r2SCAN gives AgMg(CO₃)₂ [P-1, #2] (at 300 K) a median v_g of heat-carrying phonons along the κ_max direction of 2.3 km/s and a median τ of heat-carrying phonons along the κ_max direction of 6.3 ps. r2SCAN predicts that Ca₁₀(PO₄)₆Se [P-3, #147] (at 300 K) has a v_median of heat-carrying phonons of 2.6 km/s.